Simulation summary

When tetragonal ordered BaRhSn$_{0.5}$Si$_{0.5}$ (P4mm, tetragonal) is calculated with r²SCAN+rVV10, the distance to the convex hull is 78 meV/atom, the crystal binding energy relative to isolated atoms is 4.79 eV atom⁻¹, the N(E$_{F}$) is 0.39 per eV per atom, the bare linear specific-heat coefficient γ$_{b}$ is 2.79 mJ/(mol K²), the volumetric mass density is 5.89 g/cm³ and the heat of formation with spin-orbit effects included is -0.726 eV atom⁻¹.